Simulation summary

r2SCAN+rVV10 gives Fm-3m TiC(100) on F-43m AlSb(100) (remark: this method failed a lab check: work of separation) an ideal work of separation (W_sep) of 1.23 J m-2.

r2SCAN+rVV10 predicts that Ta(111) (Im-3m)/BaMoO4(001) (I41/a) (remark: this method failed a lab check: work of separation) has an ideal work of separation (W_sep) of 2.22 J m-2.

r2SCAN+rVV10 gives Ti2AlC(0001) (P63/mmc)/AlAs(110) (F-43m), fit 3 (remark: this method failed a lab check: work of separation) an ideal work of separation (W_sep) of 2.91 J m-2.

r2SCAN+rVV10 predicts that K(110) (Im-3m)/Bi2Ru2O7(110) (Fd-3m), fit 2 has an ideal work of separation (W_sep) of 1.73 J m-2, a shortest nearest-neighbor distance across the interface of 2.53 angstrom and an interfacial contact potential of -2.05 eV.

r2SCAN+rVV10 predicts that P-3m1 CaMg2Sb2(0001) on P-4m2 AlGaAs2(100) [zincblende (110)] has an ideal work of separation (W_sep) of 0.82 J m-2, a shortest nearest-neighbor distance across the interface of 2.54 angstrom and an interfacial dipole of -1.23 eV.

r2SCAN+rVV10 gives Th3P4(100) (I-43d)/SrTiO3(100) (Pm-3m) an ideal work of separation (W_sep) of 1.89 J m-2, a shortest nearest-neighbor distance across the interface of 2.35 angstrom and an interfacial dipole of -0.39 eV.

r2SCAN+rVV10 gives Ba2ZnSb2(010) (Ibam)/Sc2O3(100) (Ia-3) an ideal work of separation (W_sep) of 1.18 J m-2 and a shortest nearest-neighbor distance across the interface of 2.38 angstrom.

r2SCAN+rVV10 gives F-43m AlAs(100) on P4/nmm NdOCl(001) an ideal work of separation (W_sep) of 0.70 J m-2, a shortest nearest-neighbor distance across the interface of 2.52 angstrom and an interfacial dipole of 0.99 eV.

r2SCAN+rVV10 predicts that BaAgP(0001) (P63/mmc)/Y3TaO7(110) (C2221) has an ideal work of separation (W_sep) of 0.64 J m-2, a shortest nearest-neighbor distance across the interface of 2.57 angstrom and an interfacial dipole of -0.51 eV.

r2SCAN+rVV10 gives YRh2(100) (Fd-3m)/CuSe2(010) (Pnnm) an ideal work of separation (W_sep) of 3.59 J m-2, a shortest nearest-neighbor distance across the interface of 2.36 angstrom and an interfacial contact potential of -2.07 eV.

r2SCAN+rVV10 gives Cu6Sn5(001) (C2/c)/YAg(100) (Pm-3m) an ideal work of separation (W_sep) of 2.77 J m-2, a shortest nearest-neighbor distance across the interface of 2.81 angstrom and an interfacial contact potential of 1.14 eV.

r2SCAN+rVV10 predicts that Yb(111) (Fm-3m)/Hf3Al3C5(0001) (P63/mmc) has an ideal work of separation (W_sep) of 2.03 J m-2, a shortest nearest-neighbor distance across the interface of 2.94 angstrom and an interfacial contact potential of -0.50 eV.

r2SCAN+rVV10 predicts that P213 RuSi(110) on Pm-3m LaAlO3(110) has an ideal work of separation (W_sep) of 1.67 J m-2, a shortest nearest-neighbor distance across the interface of 1.68 angstrom and an interfacial dipole of 1.55 eV.

r2SCAN+rVV10 gives ZnSiN2(010) (Pna21)/NiWO4(120) (P2/c) an ideal work of separation (W_sep) of 1.60 J m-2, a shortest nearest-neighbor distance across the interface of 1.69 angstrom and an interfacial dipole of 0.52 eV.

r2SCAN+rVV10 gives Ni3S2(10-11) (R32)/WC(10-10) (P-6m2) an ideal work of separation (W_sep) of 2.51 J m-2, a shortest nearest-neighbor distance across the interface of 1.79 angstrom and an interfacial contact potential of -0.800 eV.

r2SCAN+rVV10 gives Al(111) (Fm-3m)/TaS2(0001) (P63/mmc) an ideal work of separation (W_sep) of 1.12 J m-2, a shortest nearest-neighbor distance across the interface of 2.48 angstrom and an interfacial contact potential of -1.92 eV.

r2SCAN+rVV10 predicts that P42/nmc ZrO2(001) on F-43m GaAs(100) has an ideal work of separation (W_sep) of 0.484 J m-2, a shortest nearest-neighbor distance across the interface of 1.97 angstrom and an interfacial dipole of -0.478 eV.

r2SCAN+rVV10 predicts that Bi(0001) on top of tungsten carbide-type MoC(10−10) has a separation work of 1.00 J m-2, a W_ad (capped at 2γ_metal) of 0.622 J m-2, a θ_c of 0 ° and an interface spacing of 2.20 angstrom.

r2SCAN+rVV10 predicts that Cu(111) on NaCl(001) (rock salt structure) (remark: this method failed a lab check: a work of adhesion's change between two substrates) has a separation work of 0.41 J m-2, a W_ad (capped at 2γ_metal) of 0.41 J m-2 and a θ_c of 141 °.

r2SCAN+rVV10 predicts that AlAsO4(01-12) (P3121)/Al2O3(01-12) (R-3c) has an ideal work of separation (W_sep) of 1.86 J m-2 and a shortest nearest-neighbor distance across the interface of 1.76 angstrom.

r2SCAN+rVV10 predicts that Fdd2 PtF4(110) on P-3m1 SnSe2(0001) has an ideal work of separation (W_sep) of 0.272 J m-2, a shortest nearest-neighbor distance across the interface of 2.81 angstrom and an interfacial dipole of 1.94 eV.

r2SCAN+rVV10 gives R-3m RbHoS2(0001) on P4/nmm BiOI(001) an ideal work of separation (W_sep) of 0.33 J m-2 and a shortest nearest-neighbor distance across the interface of 3.65 angstrom.

r2SCAN+rVV10 gives PrMg(100) (Pm-3m)/BaO(100) (Fm-3m) (remark: this method failed a lab check: work of separation) an ideal work of separation (W_sep) of 1.37 J m-2.

r2SCAN+rVV10 gives SiS2(110) (Ibam)/CuGaO2(11-20) (R-3m) an ideal work of separation (W_sep) of 0.374 J m-2, a shortest nearest-neighbor distance across the interface of 2.54 angstrom and an interfacial dipole of -0.696 eV.

r2SCAN+rVV10 gives GeTe(11-20) (R3m)/Bi2Se3(0001) (R-3m) an ideal work of separation (W_sep) of 0.28 J m-2 and a shortest nearest-neighbor distance across the interface of 3.14 angstrom.

r2SCAN+rVV10 predicts that GeAsSe(001) (Pnna)/Zr3GeO8(001) (I-42m) has an ideal work of separation (W_sep) of 0.460 J m-2, a shortest nearest-neighbor distance across the interface of 3.08 angstrom and an interfacial dipole of -0.710 eV.

r2SCAN+rVV10 gives GeS(001) (Pnma)/Bi4Ge3O12(100) (I-43d) an ideal work of separation (W_sep) of 0.757 J m-2, a shortest nearest-neighbor distance across the interface of 1.84 angstrom and an interfacial dipole of -0.399 eV.

r2SCAN+rVV10 predicts that HfO2(110) (Pca21)/Cu2SiS3(010) (Cc) has an ideal work of separation (W_sep) of 1.70 J m-2, a shortest nearest-neighbor distance across the interface of 1.66 angstrom and an interfacial dipole of -2.54 eV.

r2SCAN+rVV10 predicts that R-3m RbHoS2(0001) on R-3 CrGeTe3(0001) has an ideal work of separation (W_sep) of 0.32 J m-2, a shortest nearest-neighbor distance across the interface of 3.75 angstrom and an interfacial dipole of -3.02 eV.

r2SCAN+rVV10 gives HfO2(100) (P42/nmc)/Bi2Se3O10(100) (C2/c) an ideal work of separation (W_sep) of 1.09 J m-2, a shortest nearest-neighbor distance across the interface of 1.71 angstrom and an interfacial dipole of -1.61 eV.

r2SCAN+rVV10 gives Fm-3m Al(111) on Pbcn Rh2O3(001) (remark: this method failed a lab check: work of separation) an ideal work of separation (W_sep) of 4.11 J m-2.

r2SCAN+rVV10 predicts that Pr2O2Te(102) (I4/mmm)/CdSe(10-10) (P63mc) has an ideal work of separation (W_sep) of 0.662 J m-2, a shortest nearest-neighbor distance across the interface of 2.20 angstrom and an interfacial dipole of -1.28 eV.